Task: estimate the PBEsol result for indium oxide (R-3) (shear strain of +0.75% between the [11-20] and [1-100] directions) (remark: doubtful).
Answer: static dielectric constant ε0 12.1